Simulation summary

## HfSc5FeSb2 (space group Amm2)
MACE-MPA-0 (machine-learned potential) results
volume of the conventional unit cell (18 atoms): 390.6 Å³